Calculated properties

With r²SCAN+rVV10 shifted to the HSE06 gap, we obtain for Rb$_{2}$ZnGeCl$_{6}$ [R$\bar{3}$, rhombohedral] an onset of direct absorption at 1 per μm of 3.61 eV, a calculated onset above band gap of 0.89 eV, an onset of direct absorption at 10 per μm of 3.61 eV, a direct absorption at 589 nm of 0.00 per μm and an efficiency of an ideal solar cell 0.5 μm thick by direct absorption of 0.6 %.

Calculations on SrIn(BF$_{4}$)F$_{2}$ [P1, triclinic] with r²SCAN+rVV10 shifted to the HSE06 gap yield an onset of direct absorption at 1 per μm of 4.48 eV, a calculated onset above band gap of 0.06 eV, an onset of direct absorption at 10 per μm of 4.55 eV, a direct absorption at 589 nm of 0.00 per μm and an efficiency of an ideal solar cell 0.5 μm thick by direct absorption of 0.0 %.

With r²SCAN shifted to the HSE06 gap, we obtain for Sr$_{2}$HTeF [I$\bar{4}$m2, tetragonal] an onset of direct absorption at 1 per μm of 3.11 eV, a calculated onset above band gap of 0.37 eV, an onset of direct absorption at 10 per μm of 3.97 eV, a direct absorption at 589 nm of 0.00 per μm and an efficiency of an ideal solar cell 0.5 μm thick by direct absorption of 3.1 %.

With r²SCAN shifted to the HSE06 gap, we obtain for Ba3La2(CO3)5F2 [C2/m] an onset of direct absorption at 1 per μm of 6.73 eV, a calculated onset above band gap of 0.34 eV, an onset of direct absorption at 10 per μm of 7.87 eV, a direct absorption at 589 nm of 0.00 per μm and an efficiency of an ideal solar cell 0.5 μm thick by direct absorption of 0.0 %.

With r²SCAN shifted to the HSE06 gap+SOC, we obtain for Ba4Bi3F17 [P1] an onset of direct absorption at 1 per μm of 5.50 eV, a calculated onset above band gap of 0.02 eV, an onset of direct absorption at 10 per μm of 5.63 eV, a direct absorption at 589 nm of 0.00 per μm and an efficiency of an ideal solar cell 0.5 μm thick by direct absorption of 0.0 %.

Calculations on Sr$_{3}$NiGe$_{2}$O$_{8}$ [P$\bar{3}$m1, trigonal] with r²SCAN+U shifted to the HSE06 gap yield an onset of direct absorption at 1 per μm of 5.36 eV, a calculated onset above band gap of 0.11 eV, an onset of direct absorption at 10 per μm of 5.66 eV, a direct absorption at 589 nm of 0.00 per μm and an efficiency of an ideal solar cell 0.5 μm thick by direct absorption of 0.0 %.

Calculations on CaY$_{2}$ZrO$_{6}$ [R3, rhombohedral] with r²SCAN shifted to the HSE06 gap yield an onset of direct absorption at 1 per μm of 6.36 eV, a calculated onset above band gap of 0.13 eV, an onset of direct absorption at 10 per μm of 6.40 eV, a direct absorption at 589 nm of 0.00 per μm and an efficiency of an ideal solar cell 0.5 μm thick by direct absorption of 0.0 %.

Calculations on bismuth sulfate [C2/c, monoclinic] with r²SCAN shifted to the HSE06 gap yield an onset of direct absorption at 1 per μm of 5.86 eV, a calculated onset above band gap of 0.12 eV, an onset of direct absorption at 10 per μm of 6.16 eV, a direct absorption at 589 nm of 0.00 per μm and an efficiency of an ideal solar cell 0.5 μm thick by direct absorption of 0.0 %.

With r²SCAN+rVV10 shifted to the HSE06 gap, we obtain for C$_{24}$H$_{26}$Cd$_{2}$N$_{4}$O$_{10}$ [P$\bar{1}$, triclinic] an onset of direct absorption at 1 per μm of 4.60 eV, a calculated onset above band gap of 0.03 eV, an onset of direct absorption at 10 per μm of 4.68 eV, a direct absorption at 589 nm of 0.00 per μm and an efficiency of an ideal solar cell 0.5 μm thick by direct absorption of 0.0 %.

With r²SCAN+rVV10 shifted to the HSE06 gap, we obtain for KNpSnCl6 [P-31c] an onset of direct absorption at 1 per μm of 4.74 eV, a calculated onset above band gap of 0.98 eV, an onset of direct absorption at 10 per μm of 5.03 eV, a direct absorption at 589 nm of 0.00 per μm and an efficiency of an ideal solar cell 0.5 μm thick by direct absorption of 0.0 %.

Calculations on KPb2AcCl8 [Pmmm] with r²SCAN shifted to the HSE06 gap+SOC yield an onset of direct absorption at 1 per μm of 4.40 eV, a calculated onset above band gap of 0.52 eV, an onset of direct absorption at 10 per μm of 4.62 eV, a direct absorption at 589 nm of 0.00 per μm and an efficiency of an ideal solar cell 0.5 μm thick by direct absorption of 0.0 %.

With r²SCAN+U shifted to the HSE06 gap, we obtain for Cs2RbCeF6 [P21/c] an onset of direct absorption at 1 per μm of 5.22 eV, a calculated onset above band gap of 1.40 eV, an onset of direct absorption at 10 per μm of 9.29 eV, a direct absorption at 589 nm of 0.00 per μm and an efficiency of an ideal solar cell 0.5 μm thick by direct absorption of 0.0 %.

Calculations on Rb3Li2GaMo4O16 [I-42d] with r²SCAN shifted to the HSE06 gap yield an onset of direct absorption at 1 per μm of 5.70 eV, a calculated onset above band gap of 0.06 eV, an onset of direct absorption at 10 per μm of 5.93 eV, a direct absorption at 589 nm of 0.00 per μm and an efficiency of an ideal solar cell 0.5 μm thick by direct absorption of 0.0 %.

With r²SCAN shifted to the HSE06 gap, we obtain for Li6TeS2 [I4/mmm] an onset of direct absorption at 1 per μm of 4.29 eV, a calculated onset above band gap of 1.15 eV, an onset of direct absorption at 10 per μm of 5.14 eV, a direct absorption at 589 nm of 0.00 per μm and an efficiency of an ideal solar cell 0.5 μm thick by direct absorption of 0.4 %.

With r²SCAN shifted to the HSE06 gap, we obtain for Na3CrH6 [R-3] an onset of direct absorption at 1 per μm of 5.35 eV, a calculated onset above band gap of 0.65 eV, an onset of direct absorption at 10 per μm of 5.96 eV, a direct absorption at 589 nm of 0.00 per μm and an efficiency of an ideal solar cell 0.5 μm thick by direct absorption of 0.0 %.

With r²SCAN+rVV10 shifted to the HSE06 gap, we obtain for Sc(NH$_{3}$)Br$_{3}$ [P$\bar{1}$, triclinic] an onset of direct absorption at 1 per μm of 4.47 eV, a calculated onset above band gap of 0.17 eV, an onset of direct absorption at 10 per μm of 4.64 eV, a direct absorption at 589 nm of 0.00 per μm and an efficiency of an ideal solar cell 0.5 μm thick by direct absorption of 0.0 %.

With r²SCAN+rVV10 shifted to the HSE06 gap, we obtain for TlRhCl$_{6}$ [C2, monoclinic] an onset of direct absorption at 1 per μm of 2.96 eV, a calculated onset above band gap of 0.10 eV, an onset of direct absorption at 10 per μm of 3.21 eV, a direct absorption at 589 nm of 0.00 per μm and an efficiency of an ideal solar cell 0.5 μm thick by direct absorption of 4.8 %.

Calculations on K2FeP2O6 [C2/m] with r²SCAN+U shifted to the HSE06 gap yield an onset of direct absorption at 1 per μm of 5.14 eV, a calculated onset above band gap of 1.10 eV, an onset of direct absorption at 10 per μm of 6.02 eV, a direct absorption at 589 nm of 0.00 per μm and an efficiency of an ideal solar cell 0.5 μm thick by direct absorption of 0.0 %.

Calculations on Ba$_{3}$MgPa$_{2}$O$_{9}$ [P$\bar{3}$m1, trigonal] with r²SCAN shifted to the HSE06 gap yield an onset of direct absorption at 1 per μm of 5.62 eV, a calculated onset above band gap of 0.58 eV, an onset of direct absorption at 10 per μm of 5.94 eV, a direct absorption at 589 nm of 0.00 per μm and an efficiency of an ideal solar cell 0.5 μm thick by direct absorption of 0.0 %.

With r²SCAN shifted to the HSE06 gap, we obtain for Rb2TlScF6 [R-3] an onset of direct absorption at 1 per μm of 6.24 eV, a calculated onset above band gap of 0.02 eV, an onset of direct absorption at 10 per μm of 6.46 eV, a direct absorption at 589 nm of 0.00 per μm and an efficiency of an ideal solar cell 0.5 μm thick by direct absorption of 0.0 %.

With r²SCAN shifted to the HSE06 gap+SOC, we obtain for bismuth scandate [Pnma, orthorhombic] an onset of direct absorption at 1 per μm of 3.60 eV, a calculated onset above band gap of 0.07 eV, an onset of direct absorption at 10 per μm of 3.80 eV, a direct absorption at 589 nm of 0.00 per μm and an efficiency of an ideal solar cell 0.5 μm thick by direct absorption of 0.9 %.

With r²SCAN shifted to the HSE06 gap, we obtain for K3VO3Se [P21/m] an onset of direct absorption at 1 per μm of 4.00 eV, a calculated onset above band gap of 0.06 eV, an onset of direct absorption at 10 per μm of 4.06 eV, a direct absorption at 589 nm of 0.00 per μm and an efficiency of an ideal solar cell 0.5 μm thick by direct absorption of 0.0 %.

Calculations on C$_{12}$H$_{12}$O$_{2}$ [P2$_{1}$/c, monoclinic] with r²SCAN+rVV10 shifted to the HSE06 gap yield an onset of direct absorption at 1 per μm of 3.50 eV, a calculated onset above band gap of 0.05 eV, an onset of direct absorption at 10 per μm of 3.63 eV, a direct absorption at 589 nm of 0.00 per μm and an efficiency of an ideal solar cell 0.5 μm thick by direct absorption of 1.2 %.

With r²SCAN shifted to the HSE06 gap, we obtain for Rb$_{2}$CuZnF$_{6}$ [I4/mmm, tetragonal] an onset of direct absorption at 1 per μm of 4.66 eV, a calculated onset above band gap of 0.03 eV, an onset of direct absorption at 10 per μm of 5.72 eV, a direct absorption at 589 nm of 0.00 per μm and an efficiency of an ideal solar cell 0.5 μm thick by direct absorption of 0.0 %.

Calculations on MnPaNpO$_{6}$ [C2/c, monoclinic] with r²SCAN+U shifted to the HSE06 gap yield an onset of direct absorption at 1 per μm of 3.04 eV, a calculated onset above band gap of 0.15 eV, an onset of direct absorption at 10 per μm of 3.90 eV, a direct absorption at 589 nm of 0.00 per μm and an efficiency of an ideal solar cell 0.5 μm thick by direct absorption of 3.6 %.

With r²SCAN+rVV10 shifted to the HSE06 gap, we obtain for UIn2Cl4F2 [C2/m] an onset of direct absorption at 1 per μm of 4.52 eV, a calculated onset above band gap of 1.10 eV, an onset of direct absorption at 10 per μm of 5.02 eV, a direct absorption at 589 nm of 0.00 per μm and an efficiency of an ideal solar cell 0.5 μm thick by direct absorption of 0.4 %.

With r²SCAN shifted to the HSE06 gap, we obtain for Y5O4F7 [Aea2] an onset of direct absorption at 1 per μm of 7.42 eV, a calculated onset above band gap of 0.44 eV, an onset of direct absorption at 10 per μm of 7.67 eV, a direct absorption at 589 nm of 0.00 per μm and an efficiency of an ideal solar cell 0.5 μm thick by direct absorption of 0.0 %.

Calculations on Al$_{2}$VO$_{4}$(OH)$_{3}$ [C2/m, monoclinic] with r²SCAN shifted to the HSE06 gap yield an onset of direct absorption at 1 per μm of 5.26 eV, a calculated onset above band gap of 0.07 eV, an onset of direct absorption at 10 per μm of 5.41 eV, a direct absorption at 589 nm of 0.00 per μm and an efficiency of an ideal solar cell 0.5 μm thick by direct absorption of 0.0 %.

Calculations on Li$_{2}$PdP$_{2}$O$_{7}$ [Imma, orthorhombic] with r²SCAN shifted to the HSE06 gap yield an onset of direct absorption at 1 per μm of 5.51 eV, a calculated onset above band gap of 2.55 eV, an onset of direct absorption at 10 per μm of 5.66 eV, a direct absorption at 589 nm of 0.00 per μm and an efficiency of an ideal solar cell 0.5 μm thick by direct absorption of 0.2 %.

With r²SCAN shifted to the HSE06 gap, we obtain for NaBi$_{3}$O$_{4}$Cl$_{2}$ [Amm2, orthorhombic] an onset of direct absorption at 1 per μm of 3.91 eV, a calculated onset above band gap of 0.38 eV, an onset of direct absorption at 10 per μm of 4.62 eV, a direct absorption at 589 nm of 0.00 per μm and an efficiency of an ideal solar cell 0.5 μm thick by direct absorption of 0.1 %.

With r²SCAN+U shifted to the HSE06 gap, we obtain for CsCeSn$_{2}$Br$_{8}$ [P$\bar{1}$, triclinic] an onset of direct absorption at 1 per μm of 4.46 eV, a calculated onset above band gap of 0.75 eV, an onset of direct absorption at 10 per μm of 5.26 eV, a direct absorption at 589 nm of 0.00 per μm and an efficiency of an ideal solar cell 0.5 μm thick by direct absorption of 0.0 %.

With r²SCAN+U shifted to the HSE06 gap, we obtain for Zr$_{11}$VO$_{24}$ [Pmm2, orthorhombic] an onset of direct absorption at 1 per μm of 4.23 eV, a calculated onset above band gap of 1.15 eV, an onset of direct absorption at 10 per μm of 6.46 eV, a direct absorption at 589 nm of 0.00 per μm and an efficiency of an ideal solar cell 0.5 μm thick by direct absorption of 0.0 %.